According to r²SCAN+rVV10, C15H9NO6 (space group P21/m) has an energy above the ground-state hull of 413 meV per atom, an E_coh per atom of 5.29 eV per atom and a volumetric mass density of 1.55 g/cm^3.
At the r²SCAN+U level, Ba2VO4 (space group I4/mmm) shows an energy above the ground-state hull of 21 meV per atom and a volumetric mass density of 6.09 g/cm^3.
At the r²SCAN+U level, Ce6AmO12 (space group R-3) (remark: Two compounds that might be among its lowest competing phases, Ce15AmO24 (structure by analogy, space group C2, with 40 atoms in its primitive cell) and Ce5Am11O24 (structure by analogy, space group P1, with 40 atoms in its primitive cell), went uncalculated, so the energy above the hull may be too low) shows an energy above the ground-state hull of 3 meV per atom.
According to r²SCAN+rVV10, C10H12Br4CoN2 (space group P-1) has an energy above the ground-state hull of 166 meV per atom, an E_coh per atom of 4.52 eV per atom and a volumetric mass density of 2.32 g/cm^3.